| Crystal | Symmetry | Theory | Result |
|---|---|---|---|
| Rh<sub>3</sub>PtSe<sub>8</sub> | C2/m | r2SCAN+rVV10 | imaginary part of the interband dielectric function at 3 eV 15; imaginary part of the interband dielectric function at 5 eV 7.1 |
| SnAgScCa | F-43m | DFT-r2SCAN | imaginary part of the interband dielectric function at 3 eV 15; imaginary part of the interband dielectric function at 5 eV 6.6 |
| CuRhMg<sub>4</sub> | I422 | DFT-r2SCAN | imaginary part of the interband dielectric function at 0.5 eV 110; imaginary part of the interband dielectric function at 0.75 eV 95; imaginary part of the interband dielectric function at 1 eV 61; imaginary part of the interband dielectric function at 1.25 eV 30; imaginary part of the interband dielectric function at 1.5 eV 18; imaginary part of the interband dielectric function at 2 eV 15 |
| PtPdLaCa | F-43m | DFT-r2SCAN | imaginary part of the interband dielectric function at 3 eV 11; imaginary part of the interband dielectric function at 5 eV 10 |
| Ag<sub>3</sub>SiS<sub>4</sub> | I-42m | DFT-r2SCAN | imaginary part of the interband dielectric function at 0.5 eV 12; imaginary part of the interband dielectric function at 0.75 eV 13; imaginary part of the interband dielectric function at 1 eV 8.4; imaginary part of the interband dielectric function at 1.25 eV 2.4; imaginary part of the interband dielectric function at 1.5 eV 1.5; imaginary part of the interband dielectric function at 2 eV 0.63 |
| Zr2TiRh5 | Pbam | DFT-r2SCAN | imaginary part of the interband dielectric function at 0.5 eV 53; imaginary part of the interband dielectric function at 0.75 eV 56; imaginary part of the interband dielectric function at 1 eV 41; imaginary part of the interband dielectric function at 1.25 eV 34; imaginary part of the interband dielectric function at 1.5 eV 28; imaginary part of the interband dielectric function at 2 eV 24 |
| Mg4In5Ga | P-1 | DFT-r2SCAN | imaginary part of the interband dielectric function at 3 eV 6.2; imaginary part of the interband dielectric function at 5 eV 1.1 |
| InRh<sub>2</sub>Sc<sub>3</sub> | P4/mmm | DFT-r2SCAN | imaginary part of the interband dielectric function at 0.5 eV 64; imaginary part of the interband dielectric function at 0.75 eV 53; imaginary part of the interband dielectric function at 1 eV 32; imaginary part of the interband dielectric function at 1.25 eV 21; imaginary part of the interband dielectric function at 1.5 eV 16; imaginary part of the interband dielectric function at 2 eV 14 |
| In<sub>3</sub>CuSc<sub>4</sub> | P4/mmm | DFT-r2SCAN | imaginary part of the interband dielectric function at 0.5 eV 45; imaginary part of the interband dielectric function at 0.75 eV 30; imaginary part of the interband dielectric function at 1 eV 22; imaginary part of the interband dielectric function at 1.25 eV 23; imaginary part of the interband dielectric function at 1.5 eV 19; imaginary part of the interband dielectric function at 2 eV 16 |
| GaZn<sub>7</sub>Ag<sub>3</sub> | P3m1 | DFT-r2SCAN | imaginary part of the interband dielectric function at 3 eV 9.0; imaginary part of the interband dielectric function at 5 eV 2.4 |
| SrCu2Al2 | P4/nmm | DFT-r2SCAN | imaginary part of the interband dielectric function at 0.5 eV 74; imaginary part of the interband dielectric function at 0.75 eV 45; imaginary part of the interband dielectric function at 1 eV 26; imaginary part of the interband dielectric function at 1.25 eV 25; imaginary part of the interband dielectric function at 1.5 eV 19; imaginary part of the interband dielectric function at 2 eV 11 |
| Ca4CuAu3 | Pmm2 | DFT-r2SCAN | imaginary part of the interband dielectric function at 3 eV 6.2; imaginary part of the interband dielectric function at 5 eV 4.2 |
| BiGa<sub>4</sub>In | F-43m | DFT-r2SCAN | imaginary part of the interband dielectric function at 3 eV 5.9; imaginary part of the interband dielectric function at 5 eV 1.5 |
| BiLa<sub>4</sub>Te<sub>3</sub> | R-3m | r2SCAN+rVV10 | imaginary part of the interband dielectric function at 3 eV 5.8; imaginary part of the interband dielectric function at 5 eV 9.9 |
| Ru<sub>2</sub>TiSc<sub>2</sub> | Cmmm | DFT-r2SCAN | imaginary part of the interband dielectric function at 0.5 eV 25; imaginary part of the interband dielectric function at 0.75 eV 17; imaginary part of the interband dielectric function at 1 eV 18; imaginary part of the interband dielectric function at 1.25 eV 19; imaginary part of the interband dielectric function at 1.5 eV 18; imaginary part of the interband dielectric function at 2 eV 27 |
| Pd3Si | I-4 | DFT-r2SCAN | imaginary part of the interband dielectric function at 3 eV 11; imaginary part of the interband dielectric function at 5 eV 6.2 |